Calculated properties

Ta4Hf (space group #12); vdW-DF3-opt2; unit-cell volume (Z = 2): 185.5 Å³; volume per atom: 18.55 Å³
GdNO5H2 (space group #4); optB86b-vdW; unit-cell volume: 179.8 Å³; number of formula units Z: 2
ZrAl2Si (space group I4/mmm); r2SCAN; unit-cell volume (8 atoms): 133.2 Å³; volume per atom: 16.65 Å³
Mo2NaK3O8 (space group #15); r2SCAN; unit-cell volume: 948.6 Å³; number of formula units Z: 4; volume per atom: 16.94 Å³
TaLaBa2O6 (space group #148); vdW-DF-C09; unit-cell volume (hexagonal axes): 477.9 Å³; number of atoms in the cell: 30
AlCrSe3 (space group #36); r2SCAN+rVV10; unit-cell volume (20 atoms): 448.5 Å³; volume per atom: 22.42 Å³
Rh2PtSn (space group P4/mmm); HSE06; unit-cell volume (4 atoms): 61.10 Å³; volume per atom: 15.27 Å³
GeSiO4 (space group C2); SevenNet-l3i5 (machine-learned potential); unit-cell volume: 390.4 Å³; number of formula units Z: 4; volume per atom: 16.27 Å³
diamond-cubic Ge (space group Fd-3m); LDA; unit-cell volume (8 atoms): 177.7 Å³; volume per atom: 22.21 Å³
Pb2Mo2Sc3B8 (space group #187); r2SCAN; unit-cell volume (Z = 1): 185.5 Å³
CsPSO2 (space group Immm); PBEsol+D3(BJ) (remark: doubtful: it relaxed to a cell whose proportions differ from the given one's by over 8%); unit-cell volume: 443.3 Å³; number of atoms in the cell: 20
ordered In0.5Ga0.5As0.75Sb0.25 (space group #160); PBEsol; unit-cell volume (hexagonal axes): 645.9 Å³; number of atoms in the cell: 24
Sn4Zn3PtSr2 (space group #115); r2SCAN; unit-cell volume: 240.3 Å³; number of atoms in the cell: 10
AlGaCu2O4 (space group #164); PBEsol; unit-cell volume: 83.46 Å³; number of formula units Z: 1
GaInSe2 (space group #187); PBE+D3(BJ); unit-cell volume: 213.8 Å³; number of formula units Z: 2; volume per atom: 26.73 Å³
SnSiGe2 (space group Pmm2); PBEsol; unit-cell volume: 298.6 Å³; number of formula units Z: 3
Ga5NPAs3 (space group Cm); PET-OMat-S+D3(BJ) (machine-learned potential); unit-cell volume (Z = 2): 391.7 Å³; volume per atom: 19.59 Å³
ZnRh2Ge (space group #225); PBEsol; unit-cell volume: 213.2 Å³; number of formula units Z: 4
Cs2KRbAgAuP2 (space group P1); r2SCAN; unit-cell volume: 258.7 Å³; number of atoms in the cell: 8
ordered ZnS0.25Se0.75 (space group #8); MACE-MPA-0 (machine-learned potential); unit-cell volume: 366.4 Å³; number of atoms in the cell: 16; volume per atom: 22.90 Å³
ordered Ag2Si0.5Ge0.5Se3 (space group #8); PBEsol; unit-cell volume (24 atoms): 588.8 Å³
AgNaAs (space group #44); r2SCAN; unit-cell volume (12 atoms): 243.5 Å³; volume per atom: 20.29 Å³
ZnCrHf2 (space group #123); SCAN; unit-cell volume: 67.08 Å³; number of atoms in the cell: 4
La2MgSiO6 (space group #148); PBEsol; unit-cell volume (hexagonal axes): 328.3 Å³; number of atoms in the cell: 30